We ran DFT-PBE on AgInNi2 [P4/mmm] and found that its unit cell volume (4 atoms) is 59.36 Å³ and its volume per atom is 14.84 Å³.
When lithium hexafluorozirconate (Li2ZrF6) [C2/c] is calculated with DFT-r2SCAN, the unit cell volume is 365.4 Å³ and the number of atoms in the cell is 36.
When Al3Ti2Zn [P2/m] is calculated with DFT-r2SCAN, the cell volume (Z = 1) is 92.84 Å³.
We ran MACE-MPA-0+D3(BJ) (machine-learned potential) on montroydite (mercury(II) oxide) [Pnma] and found that its unit cell volume is 135.5 Å³, its number of formula units Z is 4 and its volume per atom is 16.93 Å³.
When K2Li2ThO4 [C2/m] is calculated with r2SCAN0, the unit-cell volume (18 atoms) is 283.9 Å³.
We ran DFT-PBE on EuPd3 [Pm-3m] and found that its volume of the conventional unit cell is 73.32 Å³ and its number of atoms in the cell is 4.
We ran DFT-PBEsol on Nb2O3 [R-3] and found that its unit cell volume (hexagonal axes) is 803.2 Å³, its number of atoms in the cell is 60 and its volume per atom is 13.39 Å³.
When F4MoO2Tl2 [Cm] is calculated with DFT-r2SCAN, the unit cell volume (18 atoms) is 300.2 Å³.
We ran GAM on C2GaMo3 [P63/mmc] and found that its volume of the conventional unit cell (12 atoms) is 146.5 Å³.
We ran r2SCAN+rVV10 on U(PO4)F2 [Pmmn] and found that its unit cell volume (16 atoms) is 270.7 Å³.
We ran SCAN+rVV10 on B2 InPd and found that its volume of the unit cell (2 atoms) is 34.23 Å³.
When BaAg2SnS2Se2 [C2] is calculated with PET-OMAD-S (machine-learned potential), the cell volume V (Z = 2) is 411.5 Å³ and the volume per atom is 25.72 Å³.
We ran DFT-r2SCAN on MgZnGeSe2S2 [C2] and found that its unit cell volume (Z = 2) is 328.2 Å³ and its volume per atom is 23.44 Å³.
We ran MACE-MPA-0 (machine-learned potential) on B2Ni5Pd [Immm] and found that its unit cell volume is 168.0 Å³, its number of formula units Z is 2 and its volume per atom is 10.50 Å³.
We ran rigid-ion Morse (force field) on MgO3Zn2 [Cm] and found that its unit-cell volume (Z = 4) is 282.5 Å³.
When AlAsGa3Sb3 [Amm2] is calculated with DFT-PBE, the conventional cell volume is 454.4 Å³ and the number of atoms in the cell is 16.
When fergusonite lutetium tantalate [C2/c] is calculated with MACE-MPA-0 (machine-learned potential), the unit-cell volume (24 atoms) is 288.0 Å³.
When Sb4Se3 [R-3m] is calculated with r2SCAN+rVV10, the unit-cell volume (hexagonal axes, 42 atoms) is 1195 Å³.
We ran r2SCAN+U on Ba5O23ReTi8 [P1] and found that its unit cell volume (Z = 1) is 454.7 Å³.
We ran EAM (force field) on AgAlTi2 [P4/mmm] and found that its volume of the conventional unit cell (Z = 1) is 70.85 Å³ and its volume per atom is 17.71 Å³.
When ZrTl2 [I41/amd] is calculated with PET-OMat-S (machine-learned potential), the volume of the conventional unit cell (24 atoms) is 579.7 Å³.
We ran DFT-r2SCAN on ErGa6 [P4/nbm] and found that its unit-cell volume is 259.8 Å³ and its number of formula units Z is 2.
We ran SevenNet-l3i5 (machine-learned potential) on CuNbRh2 [Fm-3m] and found that its unit-cell volume is 234.3 Å³ and its number of atoms in the cell is 16.
When Co8Ge4Li3Zn [I4/mmm] is calculated with GAM, the cell volume is 361.1 Å³ and the number of formula units Z is 2.
When orthorhombic ruthenium diboride is calculated with DFT-r2SCAN, the unit cell volume (6 atoms) is 53.87 Å³.
We ran DFT-PBE on Al2AsSb [P-4m2] and found that its cell volume is 106.8 Å³ and its number of atoms in the cell is 4.
When CaInAlGe2 [P3m1] is calculated with DFT-r2SCAN, the volume of the conventional unit cell is 116.9 Å³, the number of formula units Z is 1 and the volume per atom is 23.37 Å³.
We ran optPBE-vdW on AgAl5 [Pmmm] and found that its unit-cell volume is 101.8 Å³, its number of formula units Z is 1 and its volume per atom is 16.96 Å³.
We ran BLYP on Nb5Ti [C2/m] and found that its unit cell volume is 223.4 Å³ and its number of atoms in the cell is 12.
When CuGaHg2S4 [I-4] is calculated with DFT-r2SCAN, the cell volume V (Z = 2) is 351.7 Å³.
We ran vdW-DF-cx on L12 uranium trialuminide and found that its volume of the unit cell (Z = 1) is 76.52 Å³ and its volume per atom is 19.13 Å³.
When Al4Co6CuRu [I4mm] is calculated with DFT-HSE06 (remark: doubtful: it relaxed to a cell whose proportions differ from the given one's by over 8%), the cell volume V (Z = 2) is 298.8 Å³.